At the r²SCAN level, Co2PdAl3 [P4/mmm, no. 123] shows a NN Co–Al separation of 2.46 angstrom and a NN Pd–Al separation of 2.63 angstrom. According to r²SCAN, Na3PdH5 [P4/mbm, no. 127] has a NN Pd–H separation of 1.63 angstrom and a NN Na–H separation of 2.31 angstrom. At the GGA-PBEsol level, LaIrRh [Imma, no. 74] shows a Debye temperature from elastic constants of 271.3 K. According to r²SCAN, BaPd5Si3 [Cmcm, no. 63] has an electric field gradient (EFG) Vzz at barium nuclei of 5.93 ×10²¹ V/m², an electric field gradient asymmetry η at the barium nucleus of 0.46, a magnitude of the Ba quadrupole coupling constant of 33.9 MHz and a highest Ba NQR frequency of 17.5 MHz. According to r2SCAN+rVV10, K2Cd2Te2S [C2/m, no. 12] has a b-axis hole effective mass of 0.32 m_0, a hole effective mass along a direction 17° from [10−1] of 2.7 m_0 and a hole effective mass along a direction 18° from [101] of 4.8 m_0. At the r²SCAN level, SrIrTeO6 [P312] shows a total magnetic moment per atom of 0.00 μB/atom. According to r²SCAN, PrPd2Si2 [I4/mmm, no. 139] has a mass density of 7.61 g/cm^3, an energy above the convex hull of competing phases of -63 meV/atom and a total density of states (TDOS) at EF of 0.43 per eV per atom. According to HSE, YPd2Al3 [P6/mmm, no. 191] (under biaxial strain of -1.5% in the (10-10) plane) has a volume per atom of 17.2 Å³ per atom. At the rVV10 level, In2Ga2SSe3 [Pm] (-3% biaxial strain in the (001) plane) shows an energy difference ΔE with respect to the unstrained lattice of 13.75 meV/atom and an average in-plane normal stress (+ tensile, − compressive) of -2.832 GPa. According to r2SCAN+rVV10 with HSE06 band edges, Fm-3m NaI(100) on Pm-3m KHgF3(100) has a valence-band edge of NaI above that of KHgF3 of 1.14 eV and a conduction-band edge of NaI above that of KHgF3 of 3.44 eV. According to HSE06+SOC, electrons in CaIr2B2 [Fddd] has a thermoelectric power at 600 K and a carrier density of 1e+18 cm⁻³ of 13 uV/K, a thermoelectric power at 600 K and a carrier density of 1e+19 cm⁻³ of 13 uV/K, a thermoelectric power at 600 K and a carrier density of 1e+20 cm⁻³ of 12 uV/K and a thermoelectric power at 600 K and a carrier density of 1e+21 cm⁻³ of 2 uV/K. At the r²SCAN level, BaCoS2 [P21/m, no. 11] shows a total magnetic moment per atom of 0.00 μB/atom.